Simulation summary

| Crystal | Symmetry | System | Functional | Remark | Result |
|---|---|---|---|---|---|
| tetradymite-type Sb2Te2Se | R-3m | Te(Se) defect, in the growth that favours it most | r²SCAN+rVV10 with HSE06 band edges | - | E_form at the VBM (q = 0) 0.14 eV |
| Sr2SiS4 | P2_1/m | (011) slab, terminated by SrS over S, from the bulk band edges | r2SCAN | - | E_vac − E_CBM 1.97 eV |
| UCoGa5 | P4/mmm | (100) slab, terminated by UCoGa2 over 3 Ga | r2SCAN | - | work function φ 3.84 eV |
| KMgMnCl5 | C2/c | - | r²SCAN+U+rVV10 | - | effective mass of electrons 3.80 m_e |
| MnFeCo2Ni4 | Pmm2 | -1.5% biaxial strain in the (001) plane | r2SCAN | - | D(E) averaged from about 0.2 eV below to about 0.2 eV above EF 0.579 states/eV per atom; spin polarisation near the Fermi level -50.00 %; maximum atom-resolved spin moment 3.600 μB; strain energy per atom 1.183 meV/atom; average in-plane normal stress (+ tensile, − compressive) -2.443 GPa |
| MgNiAu6 | P4/mmm | - | r2SCAN | - | ε2^inter(3 eV) 8.8; ε2^inter(5 eV) 5.0 |
| BaSnN2 | I-42d | - | r2SCAN | without LO-TO splitting | highest optical phonon frequency at Γ 679 cm^-1 |
| Zr5FeSb2 | I4/mcm | - | r2SCAN | - | magnetic moment 0.35 μ_B/atom |